Calculated properties

compound; space group; case; method; remark; result
Fe7Pd; R-3m; -; PBEsol; -; mean atomic volume 11.7 Å³ per atom
TiW; Amm2; -; r2SCAN; -; "ρa(300 K) 34 μΩ-cm; resistivity ρb at T = 300 K 22 μΩ-cm; resistivity ρc at T = 300 K 31 μΩ-cm"
Li4AuTl3; P4/mmm; -; r2SCAN; -; "Fermi-level DOS projected onto Au 5d orbitals (per eV per Au atom) 0.049; Fermi-level DOS projected onto Tl 6s orbitals (per eV per Tl atom) 0.077; Fermi-level DOS projected onto Tl 6p orbitals (per eV per Tl atom) 0.56"
CuMg2GaSe4; I-42m; Va_Se, in the growth that favours it most; r²SCAN with HSE06 band edges; -; "E_form at the VBM (q = +2) 0.89 eV; E_form at the VBM (q = +1) 2.20 eV; E_form at the VBM (q = 0) 2.46 eV; E_form at the VBM (q = -1) 4.84 eV; E_form at the VBM (q = -2) 7.21 eV"
CsBaSr2Mg7Al9N16; P1; -; r2SCAN; -; "density 3.98 g/cm3; energy above the lowest-energy combination of other phases 63 meV per atom; cohesive energy of the solid 4.72 eV atom⁻¹"
Tb3Ni6Ga2; Im-3m; -; r2SCAN; -; "dNN(Ni–Ga) 2.46 Å; dNN(Tb–Ni) 2.75 Å"
CoIrAl2; P4/mmm; -; r2SCAN; -; product of resistivity and electron mean free path along the least favourable axis 32.6 ×10⁻¹⁶ Ω m²
Ir2PdIn3; P4/mmm; -; MS0; -; density of states N(E) averaged over approximately EF ± 0.4 eV 0.258 states/eV per atom
Ti2ZrTaW4Si4; Amm2; on the lattice of Hf2ZrTaW4Si4; r²SCAN+SOC; -; theoretical electronic band gap 0.00 eV
Mg2Ni3Si Laves phase; -; -; r2SCAN; -; "density 5.41 g/cm3; energy above the lowest-energy combination of other phases -35 meV per atom; cohesive energy of the solid 4.12 eV atom⁻¹; electronic density of states at the Fermi level N(EF) 0.37 per eV per atom"
Y4C3; I-43d; -; r2SCAN; -; bulk modulus 81 GPa
4H-ZnS; P63mc; +1.6% uniaxial strain along [0001], other dimensions held; Stillinger-Weber (force field); -; "E(ε) − E(0) 1.611 meV per atom; uniaxial tensile stress (negative in compression) 1.591 GPa"
C14H10N2O4S; P-1; -; r²SCAN+rVV10; -; me* 29.00 m₀
Cs3TiF7; P4/mbm; valence-band holes; HSE06 + SOC; -; "maximum PF/τ at 300 K 32 ×10¹⁰ W/(m K² s); maximum PF/τ at 600 K 41 ×10¹⁰ W/(m K² s); maximum PF/τ at 900 K 42 ×10¹⁰ W/(m K² s)"
ordered CdTe0.25Se0.75; P-43m; Cd vacancy migration, ion charge: 2, path: the easiest; r²SCAN+rVV10 on a learned potential's paths; -; diffusion energy barrier 0.78 eV
Ta0.51Te0.49O2.255 glass; -; -; r²SCAN+rVV10; a learned potential made the glass; "constant-volume specific heat (harmonic approximation, 500 K) 0.378 J/g·K; constant-volume specific heat (harmonic approximation, 600 K) 0.391 J/g·K"
Rb2CaV2O7; P2_1/c; -; r2SCAN; -; "electron effective mass for density of states calculations 14 m₀; conduction-band effective DOS at 300 K 1.3e+21 cm^-3; E_CB2 − E_CB1 0.00 eV; valence-band hole effective mass 5.8 m₀; hole DOS effective mass 5.3 m₀; effective density of states in the valence band at 300 K 3.1e+20 cm^-3"
ZrCuSiAs; P4/nmm; n-type carriers; r²SCAN + SOC; The undoped crystal's own electrons and holes change the coefficient by 10 μV/K or more up to 10²¹ per cm³ at 300 K, up to 10²¹ at 600 K and up to 10²¹ at 900 K, and the second set's often at heavier doping and lower temperature too. Those values hang on the overlap, and on giving electrons and holes the same relaxation time. r2SCAN can close a real gap. HSE06 gives these bands no gap; maximum PF/τ at 900 K 6.7 ×10¹⁰ W/(m K² s)
PdV4Se8; F-43m; -; r2SCAN; -; "slope of ln(magnetic moment) vs. ln(volume) 0.84; bulk modulus (K) 63.9 GPa"
Al2NP; P-4m2; -1.6% uniaxial strain along [100]; PBEsol; doubtful; "electron-phonon coupling strength λ 0.226; mean free path le of conduction electrons at 300 K 20.79 nm"
Ba2EuTaO6; R-3; -; r2SCAN; -; "magnitude of the spin contribution to the europium magnetic moment in the presence of SOC 5.89 μ_B; spin contribution to the total magnetic moment with SOC 5.97 μB per formula unit"
CsNa2AgO2; I4/mmm; -; PBEsol; doubtful; me* 0.51 m₀
CsKNa2TeSe; Pm; -; HSE06; -; mean atomic volume 34.9 Å³ per atom
BaAl2Ge2O8; C2/c; -; r2SCAN; -; "dNN(Ge–O) 1.73 Å; dNN(Al–O) 1.74 Å; dNN(Ba–O) 2.63 Å"